Simulation summary

Task: estimate the r2SCAN+rVV10 result for Y<sub>3</sub>ZrO<sub>6</sub> [R-3, No. 148].
Answer: energy of formation -3.73 eV per atom

Q: What does r2SCAN meta-GGA give for Co<sub>2</sub>Pd<sub>3</sub>Pt [C2/m, No. 12]?
A: The volume is 13.9 Å³ per atom.

Q: What does r2SCAN shifted to the HSE06 gap give for YMgAlS<sub>4</sub> [Imma, No. 74]?
A: The calculated onset above band gap is 1.01 eV, the onset of direct absorption at 10 per μm is 4.15 eV, the direct absorption at 589 nm is 0.00 per μm and the efficiency of an ideal solar cell 0.5 μm thick by direct absorption is 7.7 %.

Q: What does r2SCAN meta-GGA give for V<sub>2</sub>NiPd<sub>8</sub> [C2/m, No. 12]?
A: The net moment is 0.22 μB per atom.

Task: estimate the HSE06 hybrid DFT result for Mg<sub>2</sub>CdSn<sub>3</sub>O<sub>6</sub> [Cm, No. 8].
Answer: calculated smallest direct gap 2.581 eV and hole mass (harmonic mean over directions) 0.822 m_e

Q: What does r2SCAN meta-GGA give for TiNbVAl [F-43m, No. 216]?
A: The volume is 16.2 Å³ per atom.

Q: What does r2SCAN, at 300 K with vibrations give for Mg5Ni3O8 [I4/mmm]?
A: The volume at 300 K with vibrations by r2SCAN is 9.35 Å³ per atom.

Measurements on TbB2 (P6/mmm) find a = 3.28, c = 3.86 Å (hexagonal).
Q: What does revTPSS give for AlB2-type terbium diboride?
A: The lattice constant a is 3.281 Å and the lattice constant c is 3.873 Å.

Task: estimate the r2SCAN meta-GGA result for Sr<sub>4</sub>Al<sub>3</sub>Ge [Pmm2, No. 25].
Answer: elastic constant (C11) 70.4 GPa, elastic constant (C12) 16.4 GPa, elastic constant (C13) 19.1 GPa, elastic constant (C22) 47.1 GPa, elastic constant (C23) 27.7 GPa and elastic constant (C33) 49.6 GPa

Q: What does r2SCAN meta-GGA give for Ca<sub>2</sub>CuAu<sub>7</sub> [P-4m2, No. 115]?
A: The nearest neighbours (Au–Au) is 2.68 Å, the nearest neighbours (Cu–Au) is 2.74 Å and the nearest neighbours (Ca–Au) is 3.08 Å.

Q: What does r2SCAN+U give for chromium(III) tetraphosphate (Cr<sub>2</sub>P<sub>4</sub>O<sub>13</sub>) [P2<sub>1</sub>/c, No. 14] (evaluated at temperature T = 300 K)?
A: The lattice thermal conductivity (a) is 2.5 W/(m K), the lattice thermal conductivity (b) is 3.3 W/(m K) and the lattice thermal conductivity (c) is 2.6 W/(m K).

Q: What does r2SCAN+rVV10 give for BiAt [C2/m]?
A: The energy of formation is -0.22 eV per atom.

Task: estimate the r2SCAN+rVV10 result for Na<sub>2</sub>Cd<sub>3</sub>Br<sub>8</sub> [C2/m, No. 12].
Answer: mean phonon frequency (Na) 149 cm-1, mean phonon frequency (Cd) 94 cm-1 and mean phonon frequency (Br) 99 cm-1

Q: What does a fit to the RPA's screening (on r2SCAN's bands) give for Li2TiS3 [C2/m]?
A: The inverse range of the screening is 1.27 Å⁻¹.

Task: estimate the HSE06 hybrid DFT result for the Pd<sub>La</sub> defect in LaPdSbO<sub>6</sub> [P312, No. 149] (remark: further charges may be stable).
Answer: transition level above valence band (-1/-2) 3.15 eV and transition level below conduction band (-1/-2) 0.40 eV

Task: estimate the r2SCAN+rVV10 result for RbPa2Br11 [I4/mcm].
Answer: energy above hull 58 meV/atom, cohesive energy 3.80 eV/atom, density 3.96 g/cm³ and formation energy with spin-orbit coupling -1.608 eV/atom

Task: estimate the r2SCAN+U result for MgNi<sub>2</sub>O<sub>3</sub> [Immm, No. 71] (evaluated at temperature T = 600 K).
Answer: frequency below which heat is carried (50%) 85 cm-1 and frequency below which heat is carried (90%) 272 cm-1

Task: estimate the DD-RSH-CAM result for La vacancy in La2Ti2SiO9 [C2/m] (site 4i at 0.11 0 0.69).
Answer: transition level above valence band (-1/-3) 2.52 eV and transition level below conduction band (-1/-3) 3.02 eV

Q: What does MACE-MPA-0 (machine-learned potential) give for Ba<sub>4</sub>SrAu (010) [P2<sub>1</sub>/m, No. 11] (4.2-Å-thick slab)?
A: The surface energy is 0.29 J/m².

Q: What does r2SCAN+U give for CdMn<sub>2</sub>UO<sub>6</sub> [P-1, No. 2]?
A: The largest atomic moment is 4.12 μB, the magnetisation is 0.00 T and the lead of parallel spins over the best other order is -3 meV per magnetic atom.

Q: What does r2SCAN meta-GGA give for SnFe<sub>3</sub>Ge<sub>2</sub> [P6/mmm, No. 191] (uniaxial strain ∥ [11-20]: -1%)?
A: The net moment is 1.10 μB per atom.

Q: What does DFT-LDA give for antiperovskite Ti<sub>3</sub>InN (under biaxial strain of -1% in the (001) plane)?
A: The lowest optical phonon at the zone centre (negative if imaginary) is 169.0 cm⁻¹.

Task: estimate the DFT (PBEsol) result for FePt<sub>5</sub> [P4/mmm, No. 123].
Answer: volume 14.5 Å³ per atom

Q: What does r2SCAN meta-GGA give for silicon dioxide (SiO<sub>2</sub>) [P2<sub>1</sub>/c, No. 14] (under biaxial strain of +0.75% in the (100) plane)?
A: The energy relative to the unstrained cell is -0.397 meV/atom and the mean in-plane stress, positive in tension is 0.478 GPa.